r2SCAN+rVV10 predicts that La2GeI2 (P-3m1) has a S_vib(50 K) of 41.0 J/(mol K), a S_vib(100 K) of 102.5 J/(mol K), a S_vib(200 K) of 180.5 J/(mol K), a S_vib(298 K) of 229.0 J/(mol K), a S_vib(600 K) of 315.0 J/(mol K) and a S_vib(1000 K) of 378.5 J/(mol K). r2SCAN+rVV10 predicts that ReBr₃ (rhenium tribromide) (R3̄m, rhombohedral) has a S_vib(50 K) of 24.4 J/(mol K), a S_vib(100 K) of 61.2 J/(mol K), a S_vib(200 K) of 117.2 J/(mol K), a S_vib(298 K) of 154.4 J/(mol K), a S_vib(600 K) of 222.4 J/(mol K) and a S_vib(1000 K) of 272.8 J/(mol K). r²SCAN predicts that scheelite-type LuVO4 (I41/a) has a S_vib(50 K) of 7.2 J/(mol K), a S_vib(100 K) of 28.2 J/(mol K), a S_vib(200 K) of 74.4 J/(mol K), a S_vib(298 K) of 114.0 J/(mol K), a S_vib(600 K) of 201.6 J/(mol K) and a S_vib(1000 K) of 273.6 J/(mol K). r²SCAN gives MnRh2S4 (Fd-3m) a S_vib(50 K) of 9.8 J/(mol K), a S_vib(100 K) of 40.6 J/(mol K), a S_vib(200 K) of 112.7 J/(mol K), a S_vib(298 K) of 170.1 J/(mol K), a S_vib(600 K) of 284.2 J/(mol K) and a S_vib(1000 K) of 371.7 J/(mol K). r2SCAN+rVV10 predicts that Tl₂Sc₂TeS₆ (C2/m, monoclinic) has a S_vib(50 K) of 68 J/(mol K), a S_vib(100 K) of 154 J/(mol K), a S_vib(200 K) of 296 J/(mol K), a S_vib(298 K) of 395 J/(mol K), a S_vib(600 K) of 580 J/(mol K) and a S_vib(1000 K) of 718 J/(mol K). r2SCAN+rVV10 gives Ag3NbSe4 (P-43m) a S_vib(50 K) of 65.6 J/(mol K), a S_vib(100 K) of 143.2 J/(mol K), a S_vib(200 K) of 256.0 J/(mol K), a S_vib(298 K) of 329.6 J/(mol K), a S_vib(600 K) of 465.6 J/(mol K) and a S_vib(1000 K) of 567.2 J/(mol K). r²SCAN predicts that DyZn₂ (Imma, orthorhombic) has a S_vib(50 K) of 16.8 J/(mol K), a S_vib(100 K) of 48.6 J/(mol K), a S_vib(200 K) of 93.3 J/(mol K), a S_vib(298 K) of 121.8 J/(mol K), a S_vib(600 K) of 173.1 J/(mol K) and a S_vib(1000 K) of 211.2 J/(mol K). r2SCAN+rVV10 gives chalcopyrite silver gallium telluride (AgGaTe2) a S_vib(50 K) of 36.8 J/(mol K), a S_vib(100 K) of 80.4 J/(mol K), a S_vib(200 K) of 140.0 J/(mol K), a S_vib(298 K) of 178.0 J/(mol K), a S_vib(600 K) of 246.4 J/(mol K) and a S_vib(1000 K) of 297.2 J/(mol K). As measured, it has a standard entropy of 186.8 J/(mol K) (298 K, EMF). r²SCAN gives NdGa₃(BO₃)₄ (neodymium gallium borate) (R32, rhombohedral) a S_vib(50 K) of 16 J/(mol K), a S_vib(100 K) of 64 J/(mol K), a S_vib(200 K) of 182 J/(mol K), a S_vib(298 K) of 292 J/(mol K), a S_vib(600 K) of 550 J/(mol K) and a S_vib(1000 K) of 778 J/(mol K). r²SCAN predicts that ThFeAsN (P4/nmm, tetragonal) has a S_vib(50 K) of 13.2 J/(mol K), a S_vib(100 K) of 39.6 J/(mol K), a S_vib(200 K) of 85.2 J/(mol K), a S_vib(298 K) of 118.0 J/(mol K), a S_vib(600 K) of 182.8 J/(mol K) and a S_vib(1000 K) of 232.8 J/(mol K). r2SCAN+rVV10 gives Sr₂SiSe₂S₂ (P2₁/m, monoclinic) a S_vib(50 K) of 35.0 J/(mol K), a S_vib(100 K) of 93.8 J/(mol K), a S_vib(200 K) of 182.7 J/(mol K), a S_vib(298 K) of 243.6 J/(mol K), a S_vib(600 K) of 359.1 J/(mol K) and a S_vib(1000 K) of 446.6 J/(mol K). r²SCAN predicts that AgZnGaS₃ (Cm, monoclinic) has a S_vib(50 K) of 30.0 J/(mol K), a S_vib(100 K) of 73.2 J/(mol K), a S_vib(200 K) of 144.6 J/(mol K), a S_vib(298 K) of 196.8 J/(mol K), a S_vib(600 K) of 295.8 J/(mol K) and a S_vib(1000 K) of 371.4 J/(mol K). r2SCAN+rVV10 gives K3SbSeS3 (R3c) a S_vib(50 K) of 49.6 J/(mol K), a S_vib(100 K) of 123.2 J/(mol K), a S_vib(200 K) of 232.8 J/(mol K), a S_vib(298 K) of 305.6 J/(mol K), a S_vib(600 K) of 440.8 J/(mol K) and a S_vib(1000 K) of 541.6 J/(mol K). r²SCAN gives RbV₅S₈ (Cm, monoclinic) a S_vib(50 K) of 25 J/(mol K), a S_vib(100 K) of 98 J/(mol K), a S_vib(200 K) of 252 J/(mol K), a S_vib(298 K) of 370 J/(mol K), a S_vib(600 K) of 598 J/(mol K) and a S_vib(1000 K) of 774 J/(mol K). r²SCAN gives Na₃BiMg₂O₆ (C2/m, monoclinic) a S_vib(50 K) of 8 J/(mol K), a S_vib(100 K) of 43 J/(mol K), a S_vib(200 K) of 142 J/(mol K), a S_vib(298 K) of 228 J/(mol K), a S_vib(600 K) of 414 J/(mol K) and a S_vib(1000 K) of 562 J/(mol K). r2SCAN+U+rVV10 gives TiOCl (titanium(III) oxychloride) (Pmmn, orthorhombic) a S_vib(50 K) of 5.1 J/(mol K), a S_vib(100 K) of 18.0 J/(mol K), a S_vib(200 K) of 45.6 J/(mol K), a S_vib(298 K) of 68.4 J/(mol K), a S_vib(600 K) of 115.2 J/(mol K) and a S_vib(1000 K) of 152.4 J/(mol K). Measurements on it find a standard entropy of 73.2 J/(mol K) (FeOCl type, 298 K). r2SCAN+rVV10 predicts that Cu₂CdGeTe₃Se (Cm, monoclinic) has a S_vib(50 K) of 57.6 J/(mol K), a S_vib(100 K) of 138.4 J/(mol K), a S_vib(200 K) of 255.2 J/(mol K), a S_vib(298 K) of 330.4 J/(mol K), a S_vib(600 K) of 467.2 J/(mol K) and a S_vib(1000 K) of 568.8 J/(mol K). r²SCAN gives Ca₂AgRuO₆ (R3, rhombohedral) a S_vib(50 K) of 15 J/(mol K), a S_vib(100 K) of 54 J/(mol K), a S_vib(200 K) of 142 J/(mol K), a S_vib(298 K) of 216 J/(mol K), a S_vib(600 K) of 371 J/(mol K) and a S_vib(1000 K) of 494 J/(mol K). r2SCAN+rVV10 gives Sc₂Te₃ (scandium(III) telluride) (P3̄1c, trigonal) a S_vib(50 K) of 27.5 J/(mol K), a S_vib(100 K) of 76.5 J/(mol K), a S_vib(200 K) of 148.5 J/(mol K), a S_vib(298 K) of 195.5 J/(mol K), a S_vib(600 K) of 280.5 J/(mol K) and a S_vib(1000 K) of 344.0 J/(mol K). r²SCAN predicts that Sr2ScAlS5 (Cmc21) has a S_vib(50 K) of 22.5 J/(mol K), a S_vib(100 K) of 79.2 J/(mol K), a S_vib(200 K) of 184.5 J/(mol K), a S_vib(298 K) of 261.9 J/(mol K), a S_vib(600 K) of 410.4 J/(mol K) and a S_vib(1000 K) of 522.9 J/(mol K). r2SCAN+rVV10 predicts that BaTbAgTe₃ (Cmcm, orthorhombic) has a S_vib(50 K) of 57.6 J/(mol K), a S_vib(100 K) of 133.8 J/(mol K), a S_vib(200 K) of 228.6 J/(mol K), a S_vib(298 K) of 286.8 J/(mol K), a S_vib(600 K) of 390.6 J/(mol K) and a S_vib(1000 K) of 466.8 J/(mol K). r²SCAN predicts that ordered PbZr₀.₇₅Ti₀.₂₅O₃ (P1, triclinic) has a S_vib(50 K) of 19.5 J/(mol K), a S_vib(100 K) of 47.5 J/(mol K), a S_vib(200 K) of 97.0 J/(mol K), a S_vib(298 K) of 135.5 J/(mol K), a S_vib(600 K) of 214.0 J/(mol K) and a S_vib(1000 K) of 275.5 J/(mol K). r²SCAN gives MgGaON (Pca2₁, orthorhombic) a S_vib(50 K) of 2.0 J/(mol K), a S_vib(100 K) of 11.6 J/(mol K), a S_vib(200 K) of 37.6 J/(mol K), a S_vib(298 K) of 62.4 J/(mol K), a S_vib(600 K) of 120.4 J/(mol K) and a S_vib(1000 K) of 168.4 J/(mol K). r²SCAN predicts that GaRuF6 (R-3) has a S_vib(50 K) of 9.6 J/(mol K), a S_vib(100 K) of 40.0 J/(mol K), a S_vib(200 K) of 111.2 J/(mol K), a S_vib(298 K) of 170.4 J/(mol K), a S_vib(600 K) of 295.2 J/(mol K) and a S_vib(1000 K) of 393.6 J/(mol K).